Rb$_{17}$Na$_6$InAl$_8$F$_{48}$ [Fm$\bar{3}$m] by r2SCAN meta-GGA -> total spin moment 0.00 μB per formula unit
Hf$_3$CN$_2$ [Immm] by r2SCAN meta-GGA -> magnetic moment 0.00 μB per formula unit